DFT (r2SCAN) predicts that KNO3 in P6_322 has a volume of the unit cell of 173.4 Å³ and a number of atoms in the cell of 10.
MACE-MPA-0 (machine-learned potential) predicts that NiZnTe in F-43m has a volume of the unit cell (12 atoms) of 218.6 Å³.